titanium vanadium sulfide (Ti$_3$VS$_8$) in R$\bar{3}$m, No. 166 by r²SCAN+rVV10 → magnetic moment 0.0 μ_B/atom
La3FeGa3Ge2 in P-62m by r2SCAN meta-GGA → magnetic moment 0.0 μ_B/atom
Ni$_{22}$Ge$_7$S$_4$ in Cm, No. 8 by r²SCAN+rVV10 (remark: the magnetic order is undecided) → magnetic moment 0.0 μ_B/atom
lithium nickel uranium selenide (LiNiUSe$_3$) in P2$_1$/m, No. 11 by r2SCAN meta-GGA → magnetic moment 0.2 μ_B/atom
calcium copper zinc oxide (Ca$_7$CuZn$_8$O$_{16}$) in Pmn2$_1$, No. 31 by r²SCANh (remark: the magnetic order is undecided) → magnetic moment 0.0 μ_B/atom
ordered InAs$_{0.6}$P$_{0.4}$ in R3m, No. 160 by r²SCAN+rVV10 → magnetic moment 0.0 μ_B/atom
yttrium molybdenum nitride (Y$_2$MoN$_4$) in I4/mmm, No. 139 by r2SCAN meta-GGA → magnetic moment 0.0 μ_B/atom
Mn2Rh2S5 in P3m1 by r²SCAN+rVV10 → magnetic moment 0.0 μ_B/atom